Compound & Symmetry & Theory & Result \\
\hline
Sc$_{4}$AsP$_{3}$ & Cmmm & r²SCAN & scandium 3d occupation number per atom 1.8; arsenic 4s occupation number per atom 1.6; E$_{F}$-referenced center of mass of the occupied As 4s partial DOS -10.64 eV; arsenic 4p occupation number per atom 4.0; E$_{F}$-referenced center of mass of the occupied As 4p partial DOS -2.50 eV; phosphorus 3p occupation number per atom 4.1 \\
Ag5As & Amm2 & r²SCAN & silver 4d occupation number per atom 9.9; E$_{F}$-referenced center of mass of the occupied Ag 4d partial DOS -4.81 eV; arsenic 4s occupation number per atom 1.9; E$_{F}$-referenced center of mass of the occupied As 4s partial DOS -10.66 eV; arsenic 4p occupation number per atom 3.7; E$_{F}$-referenced center of mass of the occupied As 4p partial DOS -3.58 eV \\
ZrPd$_{3}$In$_{2}$ & P$\bar{3}$m1 & r²SCAN & indium 5p occupation number per atom 2.3; E$_{F}$-referenced center of mass of the occupied In 5p partial DOS -3.40 eV \\
Ca$_{2}$InGaO$_{5}$ & Cmc2$_{1}$ & r²SCAN & indium 5s occupation number per atom 0.6; band center ε_5s − E$_{VBM}$ of occupied In states -4.55 eV; indium 5p occupation number per atom 0.7; band center ε_5p − E$_{VBM}$ of occupied In states -2.68 eV; gallium 4s occupation number per atom 0.5; band center ε_4s − E$_{VBM}$ of occupied Ga states -5.36 eV \\
Ag$_{2}$FeTeO$_{6}$ & P2$_{1}$/c & r²SCAN+U & silver 4d occupation number per atom 9.7; E$_{F}$-referenced center of mass of the occupied Ag 4d partial DOS -2.43 eV; iron 3d occupation number per atom 5.6; E$_{F}$-referenced center of mass of the occupied Fe 3d partial DOS -6.74 eV; tellurium 5s occupation number per atom 0.7; E$_{F}$-referenced center of mass of the occupied Te 5s partial DOS -10.73 eV \\
Ca$_{3}$Pt$_{3}$Si & C2/m & r²SCAN & platinum 5d occupation number per atom 9.3; E$_{F}$-referenced center of mass of the occupied Pt 5d partial DOS -3.31 eV; silicon 3p occupation number per atom 3.0; E$_{F}$-referenced center of mass of the occupied Si 3p partial DOS -3.98 eV \\
NiPt$_{5}$Te$_{12}$ & C2/m & r²SCAN+rVV10 & tellurium 5p occupation number per atom 4.1; E$_{F}$-referenced center of mass of the occupied Te 5p partial DOS -3.67 eV \\
FrHF$_{2}$ & I4/mcm & r²SCAN & hydrogen 1s occupation number per atom 0.3; band center ε_1s − E$_{VBM}$ of occupied H states -4.83 eV; fluorine 2p occupation number per atom 5.7; band center ε_2p − E$_{VBM}$ of occupied F states -1.06 eV \\
VMoGaC & P$\bar{6}$m2 & r²SCAN & vanadium 3d occupation number per atom 3.9; E$_{F}$-referenced center of mass of the occupied V 3d partial DOS -2.71 eV; molybdenum 4d occupation number per atom 5.2; E$_{F}$-referenced center of mass of the occupied Mo 4d partial DOS -3.58 eV; gallium 4s occupation number per atom 1.1; E$_{F}$-referenced center of mass of the occupied Ga 4s partial DOS -6.83 eV \\
Ta$_{2}$V$_{3}$Cr & R$\bar{3}$m & r²SCAN & tantalum 5d occupation number per atom 4.0; E$_{F}$-referenced center of mass of the occupied Ta 5d partial DOS -1.56 eV; vanadium 3d occupation number per atom 4.0; E$_{F}$-referenced center of mass of the occupied V 3d partial DOS -1.32 eV; chromium 3d occupation number per atom 5.3; E$_{F}$-referenced center of mass of the occupied Cr 3d partial DOS -1.38 eV \\
Cs3RbAg2Sb2 & Pm & r²SCAN+rVV10 & antimony 5s occupation number per atom 1.7; band center ε_5s − E$_{VBM}$ of occupied Sb states -8.03 eV; antimony 5p occupation number per atom 4.5; band center ε_5p − E$_{VBM}$ of occupied Sb states -0.86 eV \\
ZrPdAuGa & F$\bar{4}$3m & r²SCAN & zirconium 4d occupation number per atom 3.0; E$_{F}$-referenced center of mass of the occupied Zr 4d partial DOS -2.92 eV; palladium 4d occupation number per atom 9.3; E$_{F}$-referenced center of mass of the occupied Pd 4d partial DOS -3.34 eV; gold 5d occupation number per atom 9.5; E$_{F}$-referenced center of mass of the occupied Au 5d partial DOS -5.51 eV \\